Calculated properties

Ba2Mg in P4/mmm by DFT (r2SCAN) -> colour CIELAB (L*) 76, colour CIELAB (a*) -2, colour CIELAB (b*) 1, colour CIELAB (C*) 2
ordered Mg0.75Zn0.25Au in P4/mmm by DFT (r2SCAN) -> colour CIELAB (L*) 94, colour CIELAB (a*) 0.00, colour CIELAB (b*) 0.00, colour CIELAB (C*) 0.00
Mg8RhAg2 in C2/m by DFT (r2SCAN) -> colour CIELAB (L*) 87, colour CIELAB (a*) -3, colour CIELAB (b*) -1, colour CIELAB (C*) 4
Cu6Ga in R-3 by DFT (r2SCAN) -> colour CIELAB (L*) 87, colour CIELAB (a*) 3, colour CIELAB (b*) 13, colour CIELAB (C*) 13
CaPdPtGa5 in Imm2 by DFT (r2SCAN) -> colour CIELAB (L*) 85, colour CIELAB (a*) 0.00, colour CIELAB (b*) 5, colour CIELAB (C*) 5
La2NiSnN in P21/m by DFT (r2SCAN) -> colour CIELAB (L*) 69, colour CIELAB (a*) 3, colour CIELAB (b*) 2, colour CIELAB (C*) 3
Fe3C (triiron carbide) in P6322 by DFT (r2SCAN) -> colour CIELAB (L*) 78, colour CIELAB (a*) 0.00, colour CIELAB (b*) 0.00, colour CIELAB (C*) 0.00
YPtGe2 in Cmcm by DFT (r2SCAN) -> colour CIELAB (L*) 76, colour CIELAB (a*) 0.00, colour CIELAB (b*) 0.00, colour CIELAB (C*) 0.00
Ba2Pd2In in C2/c by DFT (r2SCAN) -> colour CIELAB (L*) 76, colour CIELAB (b*) 6, colour CIELAB (C*) 8
Sc2PS in R-3m by DFT (r2SCAN) -> colour CIELAB (L*) 57, colour CIELAB (a*) -2, colour CIELAB (b*) -9, colour CIELAB (C*) 9
BaAu2Bi2 in I4/mmm by r2SCAN+rVV10 -> colour CIELAB (L*) 73, colour CIELAB (a*) 8, colour CIELAB (b*) 3, colour CIELAB (C*) 8
La2NiGe2 in C2/m by DFT (r2SCAN) -> colour CIELAB (L*) 72, colour CIELAB (a*) 0.00, colour CIELAB (b*) 2, colour CIELAB (C*) 2
BaAu4 in C2/m by DFT (r2SCAN) -> colour CIELAB (L*) 76, colour CIELAB (a*) -2, colour CIELAB (b*) 1, colour CIELAB (C*) 2
Ta3W4Mo2 in P-3m1 by DFT (r2SCAN) -> colour CIELAB (L*) 80, colour CIELAB (a*) 2, colour CIELAB (b*) 2, colour CIELAB (C*) 3
Sc4NiBi2 in I4/mcm by DFT (r2SCAN) -> colour CIELAB (L*) 71, colour CIELAB (a*) 2, colour CIELAB (b*) -1, colour CIELAB (C*) 2
Sc3SbPO in P21/m by DFT (r2SCAN) -> colour CIELAB (L*) 67, colour CIELAB (a*) -3, colour CIELAB (b*) -2, colour CIELAB (C*) 4